First-principles data

CdPSe<sub>2</sub>S (C2/m, monoclinic)
functional: r²SCAN+rVV10
vertical distance between the top and bottom atoms of a layer: 3.59 Å
interlayer d-spacing of the bulk: 6.73 Å
closest atomic contact between neighboring layers: 3.81 Å

Al<sub>2</sub>P<sub>2</sub>Se<sub>6</sub> (R3, rhombohedral)
functional: r²SCAN+rVV10
vertical distance between the top and bottom atoms of a layer: 3.17 Å
monolayer strain on release from the crystal: 0.0 %
interlayer d-spacing of the bulk: 6.37 Å
closest atomic contact between neighboring layers: 3.80 Å